* AlP(001) covered by Au: r2SCAN with HSE06 band edges (remark: this method failed a lab check: a barrier's change between two contacts on one III–V crystal; this method failed a lab check: a barrier's change between two nitrides or other such compounds on Si or Ge) electron barrier 0.985 eV, hole barrier 1.27 eV
* monoclinic RhAg2Ga8 [C2/m]: DFT-r2SCAN states at the Fermi level 0.27 per eV per atom
* monoclinic NiPtP [P21/m]: DFT-r2SCAN (remark: metallic, and in good metals electrons carry most of the heat) bulk over shear modulus 3.23, longitudinal sound speed 4.59 km/s, transverse sound speed 2.15 km/s, mean sound speed 2.42 km/s, Debye temperature 305 K, minimum lattice thermal conductivity 0.89 W/(m K)
* wurtzite GaN [P63mc], S on N's site next to interstitial F: DFT-r2SCAN (remark: the host may rearrange around S_N–F_i(+2); F_i can rearrange into a lower defect) binding energy (positive if they attract) (S_N(+1) + F_i(+1) → S_N–F_i(+2)) 0.08 eV